Simulation summary

Formula  Space group  Theory  Remark  Result
tetragonal Ba3Co2O6  I4/mmm  r2SCAN+U  -  total magnetization per formula unit 0.00 Bohr magnetons
CsKSnI  I-42m  r2SCAN+rVV10  -  magnetic moment 0.00 μB/formula unit
monoclinic CoInO2(TeO3)  P2_1/c  r2SCAN+U+rVV10  -  magnetic moment 0.00 μB per formula unit
Fe8Rh11  I4/mmm  r2SCAN  -  total magnetic moment 39.23 μB/formula unit
Ni2Co3Ru5  Amm2  r2SCAN  another spin order may be lower  magnetic moment 7.22 μB/formula unit
tetragonal La2NiO4  P4_2/ncm  r2SCAN+U  -  net magnetic moment 0.00 μB/formula unit
orthorhombic BaTiMnSb2O  Pmmm  r2SCAN  another spin order may be lower  magnetic moment 3.49 μB/formula unit
Sr2CoSbO6  P21/c  r2SCAN  -  net moment per formula unit 0.00 μB
Y2Ru2O7  Fd-3m  revPBE  other calculations of this phase find no net moment  total magnetic moment 0.81 μB per formula unit
tetragonal Co4NiAl3  P4mm  r2SCAN+SOC  another spin order may be lower  total spin moment 5.34 μB/formula unit
TiPtS2Te2  P3m1  r2SCAN+SOC  -  net magnetic moment 0.25 μB per formula unit
rhombohedral TiAl3O6  R3  LDA (VWN)  another spin order may be lower  total spin moment 1.0 μB/formula unit